| formula | space group | case | experiment | method | remark | result |
|---|---|---|---|---|---|---|
| Sc7NCl12 | R-3 | - | - | r²SCAN | - | states at the Fermi level per eV per atom of its element (Sc 3d) 0.42; states at the Fermi level per eV per atom of its element (N 2p) 0.002; states at the Fermi level per eV per atom of its element (Cl 3p) 0.015 |
| C2H2Cu3I2N3 | P2/c | - | - | r²SCAN+rVV10 | - | electrons per atom (filled shells, Cu 3d) 9.8; band centre from the valence band top (filled shells, Cu 3d) -1.65 eV; electrons per atom (filled shells, C 2p) 2.2; band centre from the valence band top (filled shells, C 2p) -6.32 eV; electrons per atom (filled shells, N 2p) 3.1; band centre from the valence band top (filled shells, N 2p) -5.72 eV |
| GaIrMnCr | F-43m | - | - | r²SCAN | - | states at the Fermi level per eV per atom of its element (Cr 3d) 0.68; states at the Fermi level per eV per atom of its element (Mn 3d) 0.23; states at the Fermi level per eV per atom of its element (Ir 5d) 0.31; states at the Fermi level per eV per atom of its element (Ga 4s) 0.026; states at the Fermi level per eV per atom of its element (Ga 4p) 0.20 |
| V5Si3 | I4/mcm | (110) surface, ending in half a plane of Si over 2 V | - | r²SCAN | - | tensile surface stress averaged over directions 3.7 N/m |
| Ti5HfN5 | C2/m | neutral titanium vacancy defect, 2c position, (x, y, z) = (0, 0, 0.5), titanium-rich environment | - | r²SCAN | - | formation energy 2.51 eV |
| Sr4SbNTe | Cmcm | electrons as charge carriers | - | r²SCAN with spin–orbit coupling | The undoped crystal's own electrons and holes change the coefficient by 10 μV/K or more up to 10¹⁸ per cm³ at 900 K, and the second set's often at heavier doping and lower temperature too. Those values hang on the gap, and on giving electrons and holes the same relaxation time. r2SCAN usually makes a gap too narrow. HSE06 gives these bands a gap of 1.09 eV | Seebeck coefficient at 300 K (doping 1e+18 per cm³) -364 μV/K; Seebeck coefficient at 300 K (doping 1e+19 per cm³) -178 μV/K; Seebeck coefficient at 300 K (doping 1e+20 per cm³) -53 μV/K |
| Mn2CSb | P63/mmc | - | - | GGA-PBEsol | without LO-TO splitting | highest zone-center phonon frequency 589 cm-1 |
| Zr3HfO8 | P1 | - | - | r²SCAN | - | mean Bader basin volume (Hf) 9.8 Å³; mean Bader basin volume (Zr) 9.9 Å³; mean Bader basin volume (O) 12.0 Å³ |
| AuAgO2 | Pmmm | - | - | HSE | - | calculated least direct gap 1.04 eV; calculated band gap with spin-orbit coupling 0.63 eV; calculated least direct gap with spin-orbit coupling 1.14 eV |
| Ca2In6Cd | P-3m1 | - | - | OFR2 | - | density of states within about 0.2 eV of the Fermi level 0.382 states/eV per atom |
| Na2Mn2Fe(PO4)3 | C2 | 57Fe Mössbauer spectrum | - | r²SCAN | - | isomer shift against α-iron (Fe) 0.63 mm/s; quadrupole splitting (Fe) -0.47 mm/s; field gradient Vzz (Fe) -2.75 ×10²¹ V/m²; field gradient's asymmetry (Fe) 0.40; spin moment in atomic sphere (Fe) 3.88 μB |
| scandium tribromide | R-3 | - | - | r²SCAN and r²SCAN+rVV10 | - | highest polar longitudinal frequency 325 cm-1 |
| OsNa2F6 | P-31m | - | - | r²SCAN | - | calculated least direct gap 0.71 eV; calculated band gap with spin-orbit coupling 0.40 eV |
| PdAg5Au2 | Cm | - | - | r²SCAN | - | absorption of a small sphere in water (400 to 700 nm) 31 μm²/μm³; absorption of a small sphere in water (700 to 1350 nm) 2.7 μm²/μm³ |
| Y2Si4CN6 | P21/c | - | - | HSE | - | electronic permittivity 5.00; refractive index 2.24; birefringence 0.036; reflectance below the gap 0.146; electronic polarisability 20.7 Å³ per formula unit |
| MgHgTe2 | R3m | electrons | - | HSE06 with spin–orbit coupling | - | Seebeck coefficient at 600 K (doping 1e+18 per cm³) -269 μV/K; Seebeck coefficient at 600 K (doping 1e+19 per cm³) -110 μV/K |
| 3R-silver aluminum oxide | - | - | - | r²SCAN | - | lowest optical phonon at the zone centre (negative if imaginary) 95.74 cm⁻¹; mean electronic relative permittivity 5.312; long-wavelength refractive index (mean over directions) 2.305; birefringence (extraordinary less ordinary index) -0.100 |
| C15 Ru2La | Fd-3m | - | - | r²SCAN | - | states at the Fermi level 1.08 per eV per atom |
| ScGe2SbTe6 | R3 | temperature: 600, bands: hse06, carriers: electrons, doping: 19 | - | perturbation theory (r²SCAN) | - | electronic permittivity, as AMSET was given it 12.9 |
| YIn2F4 | I4/mmm | - | - | r²SCAN | - | absorption of a small sphere in water (400 to 700 nm) 91 μm²/μm³; absorption of a small sphere in water (700 to 1350 nm) 2.5 μm²/μm³ |
| Ga4In4SSe7 | Cm | neutral indium vacancy defect (site 2 of 4), 48 atoms per supercell, pure elements as reference | - | r²SCAN+rVV10 | doubtful: it includes the strain energy of another functional's geometry | formation energy 2.54 eV |
| scheelite-type SrMoO4 | I41/a | - | refractive index = 1.94 (scheelite, single crystal) | r²SCAN, of the electrons alone, at long wavelengths | - | refractive index 1.859; birefringence 0.002 |
| Ag2Ba2O3 | C2/m | - | - | r²SCAN | - | formation energy -1.66 eV/atom |
| Ge5STe4 | Imm2 | - | - | MACE-MPA-0 (machine-learned potential) | without LO-TO splitting | highest zone-center phonon frequency 206 cm-1 |